Calculations on CoBiSb (space group Pmn2₁, No. 31) with DFT (r2SCAN) yield a minimum cobalt–antimony bond distance d_min of 2.53 Å and a minimum cobalt–bismuth bond distance d_min of 2.65 Å.
With r2SCAN+U, we obtain for CrMoF5 (space group P21/c) an electron density-of-states effective mass of 6.8 m0, an effective density of states for electrons at T = 300 K of 4.5e+20 cm⁻³, an energy difference from the first conduction band to the next with the same spin of 0.00 eV, a hole DOS mass m_dh of 31 m0, a N_v at 300 K of 4.3e+21 cm⁻³ and a separation of the two highest valence bands in the VBM spin channel of 0.00 eV.